{"formula": "B1 N1", "sg": "Fmm2", "xc": "r2SCAN+rVV10", "unit cell volume (8 atoms) [Å³]": 71.20}
{"formula": "Dy1 Th1", "sg": "Pm3̄m", "xc": "r2SCAN meta-GGA", "remark": "not the ground state", "unit cell volume [Å³]": 64.67, "number of formula units Z": 1}
{"formula": "Cs2 F6 K1 Rh1", "sg": "Fm3̄m", "xc": "r2SCAN meta-GGA", "unit cell volume [Å³]": 744.0, "number of atoms in the cell": 40}
{"formula": "LaBiO2Te", "sg": "I4mm", "xc": "SCAN+rVV10", "unit cell volume (Z = 2) [Å³]": 210.3}
{"formula": "Cs1 In1 P2 S7", "sg": "C2", "xc": "HSE06 hybrid DFT", "unit cell volume [Å³]": 629.9, "number of atoms in the cell": 22, "volume per atom [Å³]": 28.63}
{"formula": "Ag3 Ca3 P1 Sb2", "sg": "P6̄", "xc": "DFT (PBEsol)", "unit cell volume (Z = 1) [Å³]": 199.4}
{"formula": "Bi2 O2 S1", "sg": "P3̄m1", "xc": "vdW-DF-cx", "unit cell volume (5 atoms) [Å³]": 94.13}
{"formula": "GdAu4In", "sg": "F-43m", "xc": "r2SCAN meta-GGA", "unit cell volume (Z = 4) [Å³]": 488.6, "volume per atom [Å³]": 20.36}
{"formula": "wurtzite CdS", "sg": "P63mc", "xc": "DFT (PBE)", "unit cell volume (4 atoms) [Å³]": 105.0}
{"formula": "Co2 Ir1 Pd2 Si5", "sg": "P4mm", "xc": "PET-OMat-S (machine-learned potential)", "unit cell volume [Å³]": 126.8, "number of formula units Z": 1, "volume per atom [Å³]": 12.68}
{"formula": "Ca1 Li1 N1", "sg": "P4₂/mmc", "xc": "r2SCAN+rVV10", "unit cell volume [Å³]": 92.03, "number of formula units Z": 2, "volume per atom [Å³]": 15.34}
{"formula": "SnO", "sg": "P63mc", "xc": "r2SCAN+rVV10", "unit cell volume (8 atoms) [Å³]": 150.5}
{"formula": "Gd3 P6 Pd20", "sg": "Fm3̄m", "xc": "PBE+U", "unit cell volume (Z = 4) [Å³]": 1862}
{"formula": "Ag2 In2 S3 Se1", "sg": "C2", "xc": "DFT-LDA", "unit cell volume [Å³]": 385.2, "number of atoms in the cell": 16}
{"formula": "CdI2-type PtO₂", "xc": "PET-MAD-S 1.6+D3(BJ) (machine-learned potential)", "unit cell volume (Z = 1) [Å³]": 34.35}
{"formula": "Hf1 O2 S1 Sn1", "sg": "P4/mmm", "xc": "r2SCAN meta-GGA", "unit cell volume [Å³]": 85.47, "number of atoms in the cell": 5, "volume per atom [Å³]": 17.09}
{"formula": "Co1 Mg1 O6 Si2", "sg": "C2/c", "xc": "r2SCAN+U", "unit cell volume [Å³]": 410.0, "number of formula units Z": 4}
{"formula": "Ca2 Ga4 Si1 Zn3", "sg": "P4̄m2", "xc": "r2SCAN meta-GGA", "unit cell volume (10 atoms) [Å³]": 186.1}
{"formula": "NiFe", "sg": "Pmmn", "xc": "DFT (PBEsol)", "unit cell volume [Å³]": 43.22, "number of atoms in the cell": 4}
{"formula": "Be2 N3 Sb1", "sg": "Cmc2₁", "xc": "r2SCANh", "unit cell volume (24 atoms) [Å³]": 231.2}
{"formula": "As1 Co1 Fe2", "sg": "F4̄3m", "xc": "r2SCAN meta-GGA", "unit cell volume (16 atoms) [Å³]": 185.9}
{"formula": "Ag4 Cu3 Pt1", "sg": "C2/m", "xc": "PET-OMat-S (machine-learned potential)", "unit cell volume [Å³]": 245.9, "number of formula units Z": 2, "volume per atom [Å³]": 15.37}
{"formula": "Ga1 Sr2 Zn3", "sg": "Cm", "xc": "r2SCAN meta-GGA", "unit cell volume [Å³]": 283.3, "number of atoms in the cell": 12, "volume per atom [Å³]": 23.61}
{"formula": "Cu3 Pt7", "sg": "C2/m", "xc": "r2SCAN meta-GGA", "unit cell volume (Z = 2) [Å³]": 285.2, "volume per atom [Å³]": 14.26}